Computed values

| compound | symmetry | system | method | remark | mean electron mass [m_e] |
|---|---|---|---|---|---|
| Pb4GeSe3Te2 | R-3m | on the lattice of Pb4SnSe3Te2 | PBEsol | doubtful: the gap is so narrow that the bands may be inverted | 0.11 |
| NaGaH3 | P21/c | - | r2SCAN | - | 0.82 |
| Ge3SeS5 | R3 | - | LDA | - | 0.33 |
| Sc3AlO6 | R-3 | - | PBEsol | - | 3.02 |
| K4CaMn3F12 | Im-3m | - | r2SCAN+U | - | 0.54 |
| ZnBe3O4 | I-42m | - | r2SCAN | - | 0.46 |
| AgCaSbO4 | I-4 | - | HSE06 | doubtful: it relaxed to a cell whose proportions differ from the given one's by over 8% | 0.50 |
| C7H6N4O4 | P-1 | - | r2SCAN+rVV10 | - | 4.20 |
| PaNbO5 | P2221 | - | r2SCAN | - | 1.20 |
| NaGaGeO4 | I-4 | - | MS1 | - | 0.41 |
| Ca13Y6F43 | R3 | - | r2SCAN | - | 2.00 |
| C5H6IN3O2 | P212121 | P = 0.5 GPa | rVV10 | - | 5.23 |
| KLiBaBr4 | P21/m | - | r2SCAN+rVV10 | - | 0.52 |
| Mg4ZnTe5 | R3m | - | mTASK | - | 0.23 |
| MgCdZn2Se4 | R3m | - | r2SCAN | - | 0.14 |
| Sr2B2SiO7 | P-421m | - | SCAN | - | 0.56 |
| Cs2Ca2AsBi | P4mm | - | PBEsol | - | 0.18 |
| NaLi3Be2Te2S2 | Cm | - | r2SCAN+rVV10 | - | 0.51 |
| NaAgCdGeSe4 | I-4 | - | PBEsol | - | 0.11 |
| Rb2NaNpS4 | P2/m | - | r2SCAN+rVV10 | - | 9.50 |
| CaFI | P4/nmm | - | LDA | - | 0.56 |
| zinc tantalate (ZnTa2O6) | P42/mnm | - | WC | - | 0.91 |
| BaZnOTe | P63mc | - | r2SCAN+rVV10 | - | 0.22 |
| GdOH | R-3m | - | PBEsol | doubtful | 3.99 |
| HfSn2S5Se | Cm | P = 0.5 GPa | rev-vdW-DF2 | - | 1.01 |
| Na3Np4O12 | C2/c | - | r2SCAN | - | 16.00 |
| VSeSN3Cl2 | P-1 | - | r2SCAN+rVV10 | - | 3.25 |
| Ag2AlGaSTe3 | P1 | - | PBEsol | - | 0.10 |
| Cd4ZnHgSe6 | P1 | - | r2SCAN | - | 0.07 |
| KNa2AsBr6 | R3 | - | r2SCAN+rVV10 | - | 5.00 |
| C4H6N2O4S | P-1 | - | r2SCAN+rVV10 | - | 3.10 |
| PbAl2Sb2O7 | R32 | - | r2SCAN | - | 0.90 |